{"compound": "monoclinic CuIrS3", "space_group": "C2/m", "method": "PBEsol+DMFT", "Sommerfeld coefficient [mJ/(mol K²)]": 3.230}
{"compound": "orthorhombic Au5Pd", "space_group": "Cmmm", "method": "PBEsol+DMFT", "Sommerfeld coefficient [mJ/(mol K²)]": 4.440}
{"compound": "CoFe3N4", "space_group": "Amm2", "method": "PBEsol+DMFT", "Sommerfeld coefficient [mJ/(mol K²)]": 13.424}
{"compound": "hexagonal AlTi4C2O", "space_group": "P-6m2", "system": "in the unit cell of Ti4GaC2O", "method": "PBEsol+DMFT", "Sommerfeld coefficient [mJ/(mol K²)]": 8.928}
{"compound": "monoclinic RuMnSi2", "space_group": "P21", "method": "PBEsol+DMFT", "Sommerfeld coefficient [mJ/(mol K²)]": 14.236}
{"compound": "tetragonal NiPt3", "space_group": "P4/mmm", "system": "uniaxial [001] strain of +1.6%", "method": "PBEsol+DMFT", "Sommerfeld coefficient [mJ/(mol K²)]": 21.968}
{"compound": "Zr5RuFe4", "space_group": "P4/mmm", "method": "PBEsol+DMFT", "Sommerfeld coefficient [mJ/(mol K²)]": 18.83}
{"compound": "O3-MoLiO2", "system": "(10-10) slab, 4.0 Å thin film", "method": "PBEsol+DMFT", "Sommerfeld coefficient [mJ/(mol K²)]": 3.684}
{"compound": "CoPt2Pd2", "space_group": "I4/mmm", "system": "at 15 GPa", "method": "PBEsol+DMFT", "Sommerfeld coefficient [mJ/(mol K²)]": 39.935}
{"compound": "tetragonal Re4W2Nb", "space_group": "I4mm", "method": "PBEsol+DMFT", "Sommerfeld coefficient [mJ/(mol K²)]": 13.041}
{"compound": "tetragonal In4AuPd5", "space_group": "P4/mmm", "system": "(100) plane strained biaxially by +2%", "method": "PBEsol+DMFT", "Sommerfeld coefficient [mJ/(mol K²)]": 8.37}
{"compound": "trigonal WV2", "space_group": "P-3m1", "method": "PBEsol+DMFT", "Sommerfeld coefficient [mJ/(mol K²)]": 12.759}
{"compound": "cubic NiIrSi", "space_group": "F-43m", "method": "PBEsol+DMFT", "Sommerfeld coefficient [mJ/(mol K²)]": 3.357}
{"compound": "tetragonal InPd5P", "space_group": "P4/mmm", "method": "PBEsol+DMFT", "Sommerfeld coefficient [mJ/(mol K²)]": 2.856}
{"compound": "tetragonal WNbCN", "space_group": "I41md", "method": "PBEsol+DMFT", "Sommerfeld coefficient [mJ/(mol K²)]": 4.820}
{"compound": "tetragonal Al2NiCoIr2Hf2", "space_group": "P-4m2", "system": "uniaxial [100] strain of -2%", "method": "PBEsol+DMFT", "Sommerfeld coefficient [mJ/(mol K²)]": 22.088}
{"compound": "tetragonal ordered ScZr0.5Ti0.5Cu4", "space_group": "I4/mmm", "method": "PBEsol+DMFT", "Sommerfeld coefficient [mJ/(mol K²)]": 13.110}
{"compound": "tetragonal Co2SmSi2", "space_group": "I4/mmm", "method": "PBEsol+DMFT", "Sommerfeld coefficient [mJ/(mol K²)]": 7.495}
{"compound": "trigonal Ag3NiCo2", "space_group": "P3m1", "system": "(0001) plane strained biaxially by +1%", "method": "PBEsol+DMFT", "Sommerfeld coefficient [mJ/(mol K²)]": 138.54}
{"compound": "tetragonal AgTi", "space_group": "P4/mmm", "method": "PBEsol+DMFT", "Sommerfeld coefficient [mJ/(mol K²)]": 8.100}
{"compound": "V4MoAl", "space_group": "P4/mmm", "method": "PBEsol+DMFT", "Sommerfeld coefficient [mJ/(mol K²)]": 12.048}
{"compound": "cubic InV3", "space_group": "Pm-3n", "method": "PBEsol+DMFT", "Sommerfeld coefficient [mJ/(mol K²)]": 33.332}
{"compound": "rock-salt titanium monocarbide (TiC)", "space_group": "Fm-3m", "method": "PBEsol+DMFT", "Sommerfeld coefficient [mJ/(mol K²)]": 0.680, "observed": "Sommerfeld coefficient = 0.51 mJ/(mol K²) (B1 (NaCl type))"}
{"compound": "hexagonal MoSeTe", "space_group": "P63mc", "method": "PBEsol+DMFT", "Sommerfeld coefficient [mJ/(mol K²)]": 1.887}
{"compound": "cubic LiNiRhSc", "space_group": "F-43m", "method": "PBEsol+DMFT", "Sommerfeld coefficient [mJ/(mol K²)]": 3.756}
{"compound": "orthorhombic Ga2Ru3B2", "space_group": "Cmmm", "method": "PBEsol+DMFT", "Sommerfeld coefficient [mJ/(mol K²)]": 9.163}
{"compound": "tetragonal RuWV2Ta2", "space_group": "P4mm", "method": "PBEsol+DMFT", "Sommerfeld coefficient [mJ/(mol K²)]": 8.310}
{"compound": "orthorhombic Ga2Al2CoFe2", "space_group": "Fmmm", "method": "PBEsol+DMFT", "Sommerfeld coefficient [mJ/(mol K²)]": 7.714}
{"compound": "monoclinic Bi2RuO6", "space_group": "C2/m", "system": "(100) plane strained biaxially by -0.8%", "method": "PBEsol+DMFT", "Sommerfeld coefficient [mJ/(mol K²)]": 5.913}
{"compound": "rhombohedral Ni2SSe2", "space_group": "R-3m", "system": "under 3 GPa", "method": "PBEsol+DMFT", "Sommerfeld coefficient [mJ/(mol K²)]": 8.415}
{"compound": "rhombohedral Co9Zr2Hf", "space_group": "R-3m", "method": "PBEsol+DMFT", "Sommerfeld coefficient [mJ/(mol K²)]": 52.25}
{"compound": "IrV2C", "system": "(11-20) surface slab, ≈7-Å-thick layer with the outermost Ir substituted by Co, indices in the ordered crystal's lattice basis", "method": "PBEsol+DMFT", "Sommerfeld coefficient [mJ/(mol K²)]": 16.472}